Calculated properties

Compound, Space group, Case, Method, Remark, Result
Ta3O7F, Cmmm, electrons, HSE06+SOC, -, absolute Seebeck coefficient S(T = 300 K) at doping level N = 1e+18 cm⁻³ -520 uV/K; absolute Seebeck coefficient S(T = 300 K) at doping level N = 1e+19 cm⁻³ -325 uV/K; absolute Seebeck coefficient S(T = 300 K) at doping level N = 1e+20 cm⁻³ -151 uV/K; absolute Seebeck coefficient S(T = 300 K) at doping level N = 1e+21 cm⁻³ -37 uV/K
YCuGa2, Cmmm, -, DFT-r2SCAN, -, bulk modulus K 95 GPa
PdCu4, I4/m, [001] axis strained uniaxially by +2.25%, DFT-r2SCAN, -, lowest zone-centre optic mode frequency (negative when imaginary) 144.7 cm-1
Ag2In3Bi, Fmm2, "(110) surface plane, t_film = 9.9 Å", DFT-PBEsol, -, electron work function 4.10 eV
Co4Fe3Ni, P-4m2, at 6 gigapascals, DFT-PBEsol, -, average DOS within approximately ±0.2 eV of the Fermi level 1.093 states/eV per atom; spin polarization P close to the Fermi level -46.51 %; largest local magnetic moment (spin contribution) 2.452 μ_B; orbital contribution to the magnetic moment of the most magnetic element 0.050 μ_B
Pd6Ag2P, Fm-3m, -, DFT-r2SCAN, "metallic, and in good metals electrons carry most of the heat", K/μ 5.41; longitudinal speed of sound 4.26 km s⁻¹; vt 1.64 km s⁻¹; average sound speed v_avg 1.86 km s⁻¹; Debye temperature θD 220 K; lower limit of lattice thermal conductivity 0.66 W/(m K)
Fe5O7, Cm, -, r2SCAN+U, -, "Fe 3d orbital occupancy per atom 5.8; iron 3d band centre (filled states only, valence band top at zero) -6.47 eV; O 2p orbital occupancy per atom 5.2; oxygen 2p band centre (filled states only, valence band top at zero) -4.38 eV"
ZnFeSnO4, Imma, -, DFT-r2SCAN, -, volume per atom 11.7 Å^3/atom
CaLaNi, Cmcm, -, DFT-r2SCAN, -, "hyperbolic spectral bandwidth Δ(ħω) 0.00 eV; mean ε2 over 800–2500 nm (interband only, no Drude term) 33"
Sc5In2Si2, Cmce, -, DFT-r2SCAN, -, EFG Vzz (In) 13.0 ×10²¹ V/m²; η of the EFG at In 0.63; absolute value of the nuclear quadrupole coupling constant of indium 242 MHz; highest NQR transition frequency for In 39.0 MHz; EFG Vzz (Si) 1.83 ×10²¹ V/m²; η of the EFG at Si 0.02
ordered Sr1.5Ca0.5AuO2Cl, Pm, -, DFT-PBEsol, -, heat of formation -2.15 eV/atom
RbAu2In2, C2/m, -, DFT-r2SCAN, -, absolute value of the nuclear quadrupole coupling constant of indium 83.6 MHz; highest NQR transition frequency for In 13.6 MHz